{"compound": "CaLa2RhO6", "space_group": "P21/c", "method": "r2SCAN meta-GGA", "magnetic ordering (Curie) temperature [K]": 24, "T_ord (mean field) [K]": 30, "paramagnetic Curie–Weiss temperature [K]": 30, "bandwidth of the spin-wave dispersion [meV]": 28, "D_sw [meV Å²]": 87, "magnetic exchange stiffness (A_ex) [pJ/m]": 0.26}
{"compound": "KNiP3O9", "space_group": "R3", "method": "r2SCAN+U", "magnetic ordering (Curie) temperature [K]": 0.63, "T_ord (mean field) [K]": 1.1, "paramagnetic Curie–Weiss temperature [K]": 1.1, "bandwidth of the spin-wave dispersion [meV]": 0.77}
{"compound": "LiTiV2O6", "space_group": "P1", "method": "r2SCAN+U", "magnetic ordering (Curie) temperature [K]": 88, "T_ord (mean field) [K]": 136, "paramagnetic Curie–Weiss temperature [K]": 108, "bandwidth of the spin-wave dispersion [meV]": 105, "D_sw [meV Å²]": 82, "magnetic exchange stiffness (A_ex) [pJ/m]": 0.99}